Compound; Symmetry; Functional; Conventional cell volume [Å³]; Number of atoms in the cell
TlInThCl6; No. 163; r²SCAN+rVV10; 619.7; 18